* SbFeO3 (R3c, rhombohedral): PET-OMat-S (machine-learned potential) volume of the unit cell (hexagonal axes, Z = 6) 411.8 Å³
* SeO2 (P1): r2SCAN+rVV10 volume of the unit cell (42 atoms) 699.7 Å³, volume per atom 16.66 Å³
* In2Al2P3Sb (Cm, monoclinic): PBEsol volume of the unit cell 395.6 Å³, number of formula units Z 2
* RhZr2Se6 (R-3, rhombohedral): r²SCAN volume of the unit cell (hexagonal axes, Z = 3) 676.1 Å³